{"compound": "low-temperature clinopyroxene LiVSi2O6", "method": "r2SCAN+U", "net magnetic moment [μB/formula unit]": 0.00}
{"compound": "Ba2FeWO6", "space_group": "P-6m2", "method": "r2SCAN+U", "total magnetic moment [μB per formula unit]": 0.00}
{"compound": "B2 CoTi", "space_group": "Pm-3m, cubic", "method": "DFT-LDA", "magnetic moment [μB per formula unit]": 0.00}
{"compound": "tetragonal Li3B2", "space_group": "I41/amd, tetragonal", "method": "r2SCAN meta-GGA", "magnetic moment [μB/formula unit]": 0.00}
{"compound": "monoclinic diindium pentatelluride", "space_group": "Cc, monoclinic", "method": "HSE06+D3", "total magnetic moment [μB per formula unit]": 0.00}
{"compound": "berthierite (FeSb2S4)", "method": "PBE+D3", "magnetic moment per formula unit [μB]": 0.00}
{"compound": "orthorhombic NbV3O8", "space_group": "C222, orthorhombic", "method": "DFT (PBEsol)", "remark": "another spin order may be lower", "M_tot per f.u. [μ_B]": 3.94}
{"compound": "tetragonal NdZnAsO", "space_group": "P4/nmm, tetragonal", "method": "PBEsol+SOC", "remark": "other calculations of this phase find no net moment", "net magnetic moment [μB per formula unit]": 3.0}
{"compound": "Cu2TaNbO6", "space_group": "C2", "method": "r2SCAN+U", "net moment per formula unit [μB]": 0.00}
{"compound": "monoclinic barium iridate", "space_group": "C2/c, monoclinic", "method": "r2SCAN meta-GGA", "total spin moment [μB/formula unit]": 0.98}
{"compound": "cubic AgCuCoSn", "space_group": "F-43m, cubic", "method": "r2SCAN meta-GGA", "remark": "another spin order may be lower", "total spin moment [μB per formula unit]": 1.63}
{"compound": "FeTaO4", "space_group": "F222", "method": "PBE+U", "total magnetic moment [μB per formula unit]": 0.00}
{"compound": "trigonal TlLaO2", "space_group": "P-3m1, trigonal", "method": "r2SCAN+rVV10", "magnetic moment per formula unit [μB]": 0.00}
{"compound": "cubic Li2PdGa", "space_group": "F-43m, cubic", "method": "r2SCAN meta-GGA", "magnetic moment [μB per formula unit]": 0.00}
{"compound": "tetragonal LiPt4Ga3", "space_group": "P4/mmm, tetragonal", "method": "DFT (PBE)", "net magnetic moment [μB/formula unit]": 0.00}
{"compound": "orthorhombic CrNb2O6", "space_group": "Cmc21, orthorhombic", "method": "r2SCAN+U", "net moment [μB/formula unit]": 0.00}
{"compound": "monoclinic BiGaO3", "space_group": "Pc, monoclinic", "method": "r2SCAN meta-GGA", "net magnetic moment [μB/formula unit]": 0.00}
{"compound": "hexagonal CaIn2Bi2", "space_group": "P63/mmc, hexagonal", "method": "r2SCAN+rVV10", "net magnetic moment [μB/formula unit]": 0.00}
{"compound": "monoclinic AgAuAs2Te2", "space_group": "P21, monoclinic", "method": "r2SCAN+rVV10", "M_tot per f.u. [μ_B]": 0.00}
{"compound": "monoclinic ThTiBr8", "space_group": "Cm, monoclinic", "method": "r2SCAN+rVV10", "net magnetic moment [μB per formula unit]": 0.00}
{"compound": "orthorhombic Li3CaMgGe4", "space_group": "Amm2, orthorhombic", "method": "r2SCAN meta-GGA", "net magnetic moment [μB per formula unit]": 0.00}
{"compound": "monoclinic MnNi2Bi3S6", "space_group": "C2/m, monoclinic", "method": "HSE06 hybrid DFT", "remark": "another spin order may be lower", "total magnetic moment [μB per formula unit]": 6.42}
{"compound": "LiMn2Ge", "space_group": "F-43m", "method": "DFT (PBE)", "net moment per formula unit [μB]": 1.0}
{"compound": "monoclinic Co2WN3", "space_group": "Cm, monoclinic", "method": "r2SCAN meta-GGA", "total spin moment [μB/formula unit]": 0.00}